When La4PTe3 (space group Cmmm, No. 65) is calculated with r²SCAN+rVV10, the Drude plasma frequency is 2.73 eV, the root mean square (RMS) electron velocity on the Fermi surface is 4.32 ×10⁵ m/s, the ρ0λ product is 30.4 ×10⁻¹⁶ Ω m², the minimum unscreened plasma frequency is 2.49 eV, the maximum Drude plasma frequency is 2.86 eV and the resistivity scaling figure of merit ρλ for the best axis is 28.3 ×10⁻¹⁶ Ω m².

When W4B3 (space group C2/m, No. 12) is calculated with DFT-r2SCAN, the Drude plasma frequency is 6.54 eV, the root mean square (RMS) electron velocity on the Fermi surface is 6.50 ×10⁵ m/s, the ρ0λ product is 8.05 ×10⁻¹⁶ Ω m², the minimum unscreened plasma frequency is 6.17 eV, the maximum Drude plasma frequency is 6.95 eV and the resistivity scaling figure of merit ρλ for the best axis is 7.43 ×10⁻¹⁶ Ω m².

We ran DFT-r2SCAN on V3W3Cr2 (space group Immm, No. 71) and found that its Drude plasma frequency is 5.45 eV, its root mean square (RMS) electron velocity on the Fermi surface is 5.33 ×10⁵ m/s, its ρ0λ product is 9.62 ×10⁻¹⁶ Ω m², its minimum unscreened plasma frequency is 4.17 eV, its maximum Drude plasma frequency is 6.15 eV and its resistivity scaling figure of merit ρλ for the best axis is 7.81 ×10⁻¹⁶ Ω m².

We ran DFT-r2SCAN on Gd2AuGe (space group Amm2, No. 38) and found that its Drude plasma frequency is 2.77 eV, its root mean square (RMS) electron velocity on the Fermi surface is 3.53 ×10⁵ m/s, its ρ0λ product is 25.0 ×10⁻¹⁶ Ω m², its minimum unscreened plasma frequency is 2.06 eV, its maximum Drude plasma frequency is 3.41 eV and its resistivity scaling figure of merit ρλ for the best axis is 19.7 ×10⁻¹⁶ Ω m².

We ran DFT-r2SCAN on HfZr3O (space group Pm-3m, No. 221) and found that its Drude plasma frequency is 4.63 eV, its root mean square (RMS) electron velocity on the Fermi surface is 4.75 ×10⁵ m/s and its ρ0λ product is 11.2 ×10⁻¹⁶ Ω m².

When YSc3Ir4 (space group P4/mmm, No. 123) is calculated with DFT-r2SCAN, the Drude plasma frequency is 4.86 eV, the root mean square (RMS) electron velocity on the Fermi surface is 7.47 ×10⁵ m/s, the ρ0λ product is 16.9 ×10⁻¹⁶ Ω m², the minimum unscreened plasma frequency is 4.09 eV, the maximum Drude plasma frequency is 6.11 eV and the resistivity scaling figure of merit ρλ for the best axis is 9.51 ×10⁻¹⁶ Ω m².

We ran DFT-r2SCAN on La2NiPtN (space group P4/mmm, No. 123) and found that its Drude plasma frequency is 4.20 eV, its root mean square (RMS) electron velocity on the Fermi surface is 4.57 ×10⁵ m/s, its ρ0λ product is 14.3 ×10⁻¹⁶ Ω m², its minimum unscreened plasma frequency is 3.94 eV, its maximum Drude plasma frequency is 4.67 eV and its resistivity scaling figure of merit ρλ for the best axis is 10.9 ×10⁻¹⁶ Ω m².

When AgSnSi2Te6 (space group C2/c, No. 15) is calculated with r²SCAN+rVV10, the Drude plasma frequency is 1.62 eV, the root mean square (RMS) electron velocity on the Fermi surface is 2.62 ×10⁵ m/s, the ρ0λ product is 53.6 ×10⁻¹⁶ Ω m², the minimum unscreened plasma frequency is 1.08 eV, the maximum Drude plasma frequency is 2.22 eV and the resistivity scaling figure of merit ρλ for the best axis is 31.0 ×10⁻¹⁶ Ω m².

When LaRh2Ge2 (space group I4/mmm, No. 139) is calculated with DFT-r2SCAN, the Drude plasma frequency is 4.00 eV, the root mean square (RMS) electron velocity on the Fermi surface is 5.01 ×10⁵ m/s, the ρ0λ product is 16.7 ×10⁻¹⁶ Ω m², the minimum unscreened plasma frequency is 3.21 eV, the maximum Drude plasma frequency is 5.23 eV and the resistivity scaling figure of merit ρλ for the best axis is 10.7 ×10⁻¹⁶ Ω m².

We ran DFT-r2SCAN on MgIr3In2 (space group P4/mmm, No. 123) and found that its Drude plasma frequency is 5.41 eV, its root mean square (RMS) electron velocity on the Fermi surface is 9.33 ×10⁵ m/s, its ρ0λ product is 16.4 ×10⁻¹⁶ Ω m², its minimum unscreened plasma frequency is 4.93 eV, its maximum Drude plasma frequency is 5.63 eV and its resistivity scaling figure of merit ρλ for the best axis is 14.9 ×10⁻¹⁶ Ω m².

We ran DFT-r2SCAN on LaNi2Al3 (space group Cmcm, No. 63) and found that its Drude plasma frequency is 3.22 eV, its root mean square (RMS) electron velocity on the Fermi surface is 4.02 ×10⁵ m/s, its ρ0λ product is 20.7 ×10⁻¹⁶ Ω m², its minimum unscreened plasma frequency is 2.89 eV, its maximum Drude plasma frequency is 3.77 eV and its resistivity scaling figure of merit ρλ for the best axis is 15.9 ×10⁻¹⁶ Ω m².

When Ba4Nb3VO12 (space group Im-3m, No. 229) is calculated with r²SCAN+U, the Drude plasma frequency is 2.02 eV, the root mean square (RMS) electron velocity on the Fermi surface is 3.77 ×10⁵ m/s, the ρ0λ product is 45.6 ×10⁻¹⁶ Ω m² and the transport spin polarization Pt is -100 %.

When Ba2Ag5Ga4 (space group C2/m, No. 12) is calculated with DFT-r2SCAN, the Drude plasma frequency is 3.16 eV, the root mean square (RMS) electron velocity on the Fermi surface is 4.44 ×10⁵ m/s, the ρ0λ product is 23.5 ×10⁻¹⁶ Ω m², the minimum unscreened plasma frequency is 2.83 eV, the maximum Drude plasma frequency is 3.74 eV and the resistivity scaling figure of merit ρλ for the best axis is 17.8 ×10⁻¹⁶ Ω m².

We ran DFT-r2SCAN on TaVMo2 (space group Pmma, No. 51) and found that its Drude plasma frequency is 7.05 eV, its root mean square (RMS) electron velocity on the Fermi surface is 6.71 ×10⁵ m/s, its ρ0λ product is 7.32 ×10⁻¹⁶ Ω m², its minimum unscreened plasma frequency is 6.11 eV, its maximum Drude plasma frequency is 7.75 eV and its resistivity scaling figure of merit ρλ for the best axis is 6.21 ×10⁻¹⁶ Ω m².

We ran DFT-r2SCAN on NbNi3Ga2 (space group P4/mmm) and found that its Drude plasma frequency is 6.18 eV, its root mean square (RMS) electron velocity on the Fermi surface is 5.29 ×10⁵ m/s, its ρ0λ product is 7.23 ×10⁻¹⁶ Ω m², its minimum unscreened plasma frequency is 4.90 eV, its maximum Drude plasma frequency is 6.73 eV and its resistivity scaling figure of merit ρλ for the best axis is 6.12 ×10⁻¹⁶ Ω m².

When DyRu2Si2 (space group I4/mmm) is calculated with DFT-r2SCAN, the Drude plasma frequency is 4.80 eV, the root mean square (RMS) electron velocity on the Fermi surface is 5.98 ×10⁵ m/s, the ρ0λ product is 13.3 ×10⁻¹⁶ Ω m², the minimum unscreened plasma frequency is 4.28 eV, the maximum Drude plasma frequency is 5.69 eV and the resistivity scaling figure of merit ρλ for the best axis is 9.71 ×10⁻¹⁶ Ω m².

When SrCuAl (space group P4/nmm, No. 129) is calculated with DFT-r2SCAN, the Drude plasma frequency is 4.92 eV, the root mean square (RMS) electron velocity on the Fermi surface is 6.16 ×10⁵ m/s, the ρ0λ product is 13.5 ×10⁻¹⁶ Ω m², the minimum unscreened plasma frequency is 3.08 eV, the maximum Drude plasma frequency is 5.61 eV and the resistivity scaling figure of merit ρλ for the best axis is 10.6 ×10⁻¹⁶ Ω m².

When GaTi4N2S (space group P-6m2, No. 187) is calculated with DFT-r2SCAN, the Drude plasma frequency is 3.77 eV, the root mean square (RMS) electron velocity on the Fermi surface is 3.54 ×10⁵ m/s, the ρ0λ product is 13.5 ×10⁻¹⁶ Ω m², the minimum unscreened plasma frequency is 2.48 eV, the maximum Drude plasma frequency is 4.27 eV and the resistivity scaling figure of merit ρλ for the best axis is 10.6 ×10⁻¹⁶ Ω m².

When CaLa3Rh2 (space group C2/m, No. 12) is calculated with DFT-r2SCAN, the Drude plasma frequency is 2.26 eV, the root mean square (RMS) electron velocity on the Fermi surface is 2.82 ×10⁵ m/s, the ρ0λ product is 29.3 ×10⁻¹⁶ Ω m², the minimum unscreened plasma frequency is 1.99 eV, the maximum Drude plasma frequency is 2.42 eV and the resistivity scaling figure of merit ρλ for the best axis is 26.8 ×10⁻¹⁶ Ω m².

We ran DFT-r2SCAN on TmAl2 (space group Fd-3m, No. 227) and found that its Drude plasma frequency is 4.00 eV, its root mean square (RMS) electron velocity on the Fermi surface is 4.42 ×10⁵ m/s and its ρ0λ product is 15.2 ×10⁻¹⁶ Ω m².

We ran DFT-r2SCAN on Ta4NiGe (space group P4/mcc) and found that its Drude plasma frequency is 2.48 eV, its root mean square (RMS) electron velocity on the Fermi surface is 2.48 ×10⁵ m/s, its ρ0λ product is 22.1 ×10⁻¹⁶ Ω m², its minimum unscreened plasma frequency is 2.03 eV, its maximum Drude plasma frequency is 3.19 eV and its resistivity scaling figure of merit ρλ for the best axis is 14.8 ×10⁻¹⁶ Ω m².

When ordered BaIn0.5Ga0.5 (space group P4/mmm, No. 123) is calculated with DFT-r2SCAN, the Drude plasma frequency is 0.63 eV, the root mean square (RMS) electron velocity on the Fermi surface is 3.36 ×10⁵ m/s, the ρ0λ product is 462 ×10⁻¹⁶ Ω m², the minimum unscreened plasma frequency is 0.63 eV, the maximum Drude plasma frequency is 0.64 eV and the resistivity scaling figure of merit ρλ for the best axis is 452 ×10⁻¹⁶ Ω m².

We ran r²SCAN+rVV10 on CuAuSn2Se4 (space group Fmm2, No. 42) and found that its Drude plasma frequency is 2.74 eV, its root mean square (RMS) electron velocity on the Fermi surface is 3.83 ×10⁵ m/s, its ρ0λ product is 30.0 ×10⁻¹⁶ Ω m², its minimum unscreened plasma frequency is 1.92 eV, its maximum Drude plasma frequency is 3.87 eV and its resistivity scaling figure of merit ρλ for the best axis is 18.0 ×10⁻¹⁶ Ω m².

We ran DFT-r2SCAN on Ho2RuB6 (space group Pbam, No. 55) and found that its Drude plasma frequency is 1.66 eV, its root mean square (RMS) electron velocity on the Fermi surface is 3.60 ×10⁵ m/s, its ρ0λ product is 69.3 ×10⁻¹⁶ Ω m², its minimum unscreened plasma frequency is 1.21 eV, its maximum Drude plasma frequency is 1.87 eV and its resistivity scaling figure of merit ρλ for the best axis is 56.8 ×10⁻¹⁶ Ω m².

When MoCr2Ga (space group Ama2, No. 40) is calculated with DFT-r2SCAN, the Drude plasma frequency is 2.91 eV, the root mean square (RMS) electron velocity on the Fermi surface is 3.10 ×10⁵ m/s, the ρ0λ product is 19.0 ×10⁻¹⁶ Ω m², the minimum unscreened plasma frequency is 2.83 eV, the maximum Drude plasma frequency is 2.98 eV and the resistivity scaling figure of merit ρλ for the best axis is 18.0 ×10⁻¹⁶ Ω m².

When MnNi14As (space group P4/mmm) is calculated with DFT-r2SCAN, the Drude plasma frequency is 3.85 eV, the root mean square (RMS) electron velocity on the Fermi surface is 2.29 ×10⁵ m/s, the ρ0λ product is 10.9 ×10⁻¹⁶ Ω m², the minimum unscreened plasma frequency is 3.80 eV, the maximum Drude plasma frequency is 3.87 eV and the resistivity scaling figure of merit ρλ for the best axis is 10.6 ×10⁻¹⁶ Ω m².

When ZrIrSn (space group P-62c, No. 190) is calculated with DFT-r2SCAN, the Drude plasma frequency is 1.78 eV, the root mean square (RMS) electron velocity on the Fermi surface is 2.31 ×10⁵ m/s, the ρ0λ product is 38.5 ×10⁻¹⁶ Ω m², the minimum unscreened plasma frequency is 1.11 eV, the maximum Drude plasma frequency is 2.66 eV and the resistivity scaling figure of merit ρλ for the best axis is 18.7 ×10⁻¹⁶ Ω m².

We ran r²SCAN+rVV10 on Sb3AsTe3 (space group R-3m, No. 166) and found that its Drude plasma frequency is 0.69 eV, its root mean square (RMS) electron velocity on the Fermi surface is 3.55 ×10⁵ m/s, its ρ0λ product is 393 ×10⁻¹⁶ Ω m², its minimum unscreened plasma frequency is 0.43 eV, its maximum Drude plasma frequency is 0.79 eV and its resistivity scaling figure of merit ρλ for the best axis is 307 ×10⁻¹⁶ Ω m².

We ran DFT-r2SCAN on MoSi (space group Cmcm) and found that its Drude plasma frequency is 3.51 eV, its root mean square (RMS) electron velocity on the Fermi surface is 4.06 ×10⁵ m/s, its ρ0λ product is 17.1 ×10⁻¹⁶ Ω m², its minimum unscreened plasma frequency is 3.00 eV, its maximum Drude plasma frequency is 4.01 eV and its resistivity scaling figure of merit ρλ for the best axis is 14.3 ×10⁻¹⁶ Ω m².

We ran DFT-r2SCAN on NbCuGeSi (space group P4/nmm) and found that its Drude plasma frequency is 2.17 eV, its root mean square (RMS) electron velocity on the Fermi surface is 3.55 ×10⁵ m/s, its ρ0λ product is 43.4 ×10⁻¹⁶ Ω m², its minimum unscreened plasma frequency is 2.03 eV, its maximum Drude plasma frequency is 2.42 eV and its resistivity scaling figure of merit ρλ for the best axis is 39.1 ×10⁻¹⁶ Ω m².

When Sr2Ir2GaSi (space group P4mm, No. 99) is calculated with DFT-r2SCAN, the Drude plasma frequency is 3.21 eV, the root mean square (RMS) electron velocity on the Fermi surface is 4.46 ×10⁵ m/s, the ρ0λ product is 21.9 ×10⁻¹⁶ Ω m², the minimum unscreened plasma frequency is 3.15 eV, the maximum Drude plasma frequency is 3.33 eV and the resistivity scaling figure of merit ρλ for the best axis is 21.0 ×10⁻¹⁶ Ω m².

We ran DFT-r2SCAN on Sc6RuGa2 (space group P-62m, No. 189) and found that its Drude plasma frequency is 2.28 eV, its root mean square (RMS) electron velocity on the Fermi surface is 2.57 ×10⁵ m/s, its ρ0λ product is 27.7 ×10⁻¹⁶ Ω m², its minimum unscreened plasma frequency is 1.32 eV, its maximum Drude plasma frequency is 3.47 eV and its resistivity scaling figure of merit ρλ for the best axis is 13.2 ×10⁻¹⁶ Ω m².